Calculated properties

* PtRhF6 [P-1]: DFT-r2SCAN E_coh (SOC) 3.52 eV/atom
* IrNiLa [P-6m2]: DFT-r2SCAN E_coh (SOC) 5.46 eV/atom